| formula | symmetry | theory | result | experiment |
|---|---|---|---|---|
| Sc-Mg-Ru compound Sc2Mg3Ru | P4/mmm | DFT-r2SCAN | ω_p 4.87 eV; rms Fermi velocity ⟨v_F²⟩^(1/2) 6.89 ×10⁵ m/s; product of resistivity and mean free path 15.0 ×10⁻¹⁶ Ω m²; minimum plasma frequency 4.64 eV; Drude plasma energy (maximum over directions) 5.30 eV; ρλ along the most favorable axis 12.6 ×10⁻¹⁶ Ω m² | - |
| iron iridium palladium silicide (Fe4IrPdSi2) | P-4m2 | DFT-HSE06 | calculated band-gap energy 0.00 eV | - |
| Ca4ZnCuO6 | C2/m | SevenNet-l3i5 (machine-learned potential) | volume per atom 13.0 Å3/atom | - |
| Ir-Cu-Zn compound IrCu2Zn6 | P-3m1 | DFT-r2SCAN | elastic shear modulus 34.4 GPa; Young modulus 94.8 GPa; Poisson's coefficient ν 0.38; ρ 9.88 g cm⁻³; hydrostatic bulk modulus 129 GPa; universal elastic anisotropy (A_U) 11 | - |
| C2H8N2O7V2Zn2 | P21 | r2SCAN+U+rVV10 | energy above the hull (EAH) 89 meV atom⁻¹; ρ 3.00 g cm⁻³ | - |
| Nb3Au2 | I4/mmm | DFT-r2SCAN | superconducting pairing gap 0.16 meV; relative spread of SC gap values 75 %; London length λ_L 56 nm; coherence length in the superconducting state 380 nm; γ (with electron-phonon mass enhancement) 12 mJ/(K² mol of formula units); sum of the spin-up and spin-down DOS at the Fermi energy 0.66 per eV per atom | - |
| Y2SnSe | R-3m | r2SCAN+rVV10 | ω_p 2.71 eV; rms Fermi velocity ⟨v_F²⟩^(1/2) 5.64 ×10⁵ m/s; product of resistivity and mean free path 39.1 ×10⁻¹⁶ Ω m²; minimum plasma frequency 2.30 eV; Drude plasma energy (maximum over directions) 2.90 eV; ρλ along the most favorable axis 34.4 ×10⁻¹⁶ Ω m² | - |
| rubidium manganese fluoride (Rb2MnF6) | P63mc | r2SCAN+U shifted to the HSE06 gap | refractive index for 589 nm light polarised normal to the c axis 1.56; refractive index at 589 nm for light polarized along c 1.55 | refractive index = 1.5 (hexagonal, K2MnF6 type, approximate, mean of weakly birefringent crystal) |